the study of a defect in DD-RSH-CAM (with r2SCAN+rVV10's lattice and size correction) gives a Ga-on-Se substitution in epsilon-InSe an EC − ED (DD-RSH-CAM) of 0.51 eV, a DD-RSH-CAM acceptor transition level of the defect relative to the valence band maximum of 1.03 eV and a deepest defect level from the nearest band edge (DD-RSH-CAM) of 0.51 eV.

the study of a defect in DD-RSH-CAM (with r2SCAN's lattice and size correction) predicts that the N vacancy in Al4MgGeN6 (P2_1, #4) has an EC − ED (DD-RSH-CAM) of 2.64 eV, a DD-RSH-CAM acceptor transition level of the defect relative to the valence band maximum of 3.73 eV and a deepest defect level from the nearest band edge (DD-RSH-CAM) of 2.64 eV.

the study of a defect in DD-RSH-CAM (with r2SCAN's lattice and size correction) gives interstitial H in CaTa2O6 (Pnma) an EC − ED (DD-RSH-CAM) of 0.96 eV, a DD-RSH-CAM acceptor transition level of the defect relative to the valence band maximum of 5.41 eV, a deepest defect level from the nearest band edge (DD-RSH-CAM) of 0.96 eV and an E_f(H_i⁺) at the VBM (DD-RSH-CAM, relative to H2 gas) of -3.89 eV.